Simulation summary

## Sr4Ca3Sn3N2 in #65, (010)-oriented surface, outermost layer N, subsurface SrCa
DFT-r2SCAN results
WF: 2.34 eV

## Ca3PtGe3 in #12
DFT-r2SCAN results
ρ × λ (worst axis): 61.7 ×10⁻¹⁶ Ω m²

## GaO in Pnnm
r2SCAN+rVV10 results
shear modulus of elasticity: 40 GPa
elastic modulus (E): 87 GPa

## BaSn3O4 in #190
DFT-r2SCAN results
volume: 19.5 A^3/atom

## MnFe2B2 in #127
DFT-r2SCAN results
formation energy from the elements: -0.26 eV per atom

## Mg6Ir5Cu in #65
DFT-r2SCAN results
N_5d(EF) of Ir in states/(eV·Ir atom): 0.71
N_3d(EF) of Cu in states/(eV·Cu atom): 0.11

## Ru2OF5 in #152
DFT-r2SCAN results
me* (∥ ab): 11 m_e
electron effective mass along the c axis: 12 m_e

## W4Rh in I4/m
DFT-r2SCAN results
ρλ product along [001]: 7.292 10⁻¹⁶ Ω m²

## Co2Sn3 in P63/mmc
SevenNet-l3i5 (machine-learned potential) results
remark: without LO-TO splitting
highest phonon wavenumber at q = 0 (without LO–TO splitting): 225 cm-1

## Fe6In7GaO21 in #6
r2SCAN+U results
largest local moment: 3.88 μ_B
saturation magnetisation μ_0M_s: 0.00 T
energy of the lowest non-ferromagnetic order relative to the ferromagnetic state: -171 meV per magnetic atom

## FePTe in P21/c
r2SCAN + SOC results
remark: The undoped crystal's own electrons and holes change the coefficient by 10 μV/K or more up to 10¹⁹ per cm³ at 900 K, and the second set's often at heavier doping and lower temperature too. Those values, of which some even have their sign reversed, hang on the gap, and on giving electrons and holes the same relaxation time. r2SCAN usually makes a gap too narrow
S (undoped, highest-σ direction, 600 K): -303 uV/K
S (undoped, highest-σ direction, 900 K): -403 uV/K
Seebeck coefficient S of the undoped material at 600 K along the axis of second-highest conductivity: -518 uV/K
Seebeck coefficient S of the undoped material at 900 K along the axis of second-highest conductivity: -154 uV/K
S (undoped, third-best conducting axis, 600 K): -110 uV/K
S (undoped, third-best conducting axis, 900 K): -336 uV/K

## pilsenite (Bi4Te3)
r2SCAN+rVV10 results
imaginary part of the interband dielectric function at 0.5 eV: 30
imaginary part of the interband dielectric function at 0.75 eV: 33
imaginary part of the interband dielectric function at 1 eV: 35
imaginary part of the interband dielectric function at 1.25 eV: 39
imaginary part of the interband dielectric function at 1.5 eV: 45
imaginary part of the interband dielectric function at 2 eV: 57

## SrCa3Rh in P-1
DFT-r2SCAN results
shortest Ca–Rh bond length: 2.80 Å
shortest Sr–Rh bond length: 2.98 Å

## La4AsTe3 in Cmmm
r2SCAN+rVV10 results
bulk modulus K: 62 GPa

## thallium nitrite (TlNO2) in #152
SG4 results
me*: 1.04 m_e

## Hf2ScN in P63/mmc, -2.4% uniaxial strain along [11-20]
DFT-PBEsol results
lowest zone-center optical phonon frequency (negative if imaginary): 35.77 cm-1

## Al2Se3 in P21/c
r2SCAN+rVV10 shifted to the HSE06 gap results
refractive index n for 589 nm light polarised almost normal to the a–b plane: 2.37
nb(589 nm): 2.40
refractive index at 589 nm for light polarized at 9° to a: 2.42

## YSc2AlN4 in R-3m, at 3 GPa
DFT-r2SCAN results
calculated energy band gap: 0.52 eV

## tantalum pentoxide (Ta2O5) in #12
DFT-PBEsol results
me*: 0.72 m_e

## strontium zinc niobate (Sr3ZnNb2O9) in #164, hole carriers
r2SCAN + SOC results
peak thermoelectric power factor per relaxation time at 300 K: 64 ×10¹⁰ W/(m K² s)
peak thermoelectric power factor per relaxation time at 600 K: 110 ×10¹⁰ W/(m K² s)
peak thermoelectric power factor per relaxation time at 900 K: 120 ×10¹⁰ W/(m K² s)

## Mn6WO12 in #148
DFT-r2SCAN results
largest local moment: 3.28 μ_B
saturation magnetisation μ_0M_s: 0.00 T
energy of the lowest non-ferromagnetic order relative to the ferromagnetic state: -4 meV per magnetic atom

## NiAs2O6 in #162
r2SCAN+U results
energy above the convex hull: 0.0 meV atom⁻¹
ρ: 5.76 g/cm3

## bismuth oxyselenide (Bi2O2Se) in #139, Ru-for-Bi substitution, 10% Ru doping
WC results
total magnetic moment per cell: 1 μ_B
maximum local spin moment: 0.732 μ_B

## La2RuAuN in #123
DFT-r2SCAN results
calculated energy band gap: 0.00 eV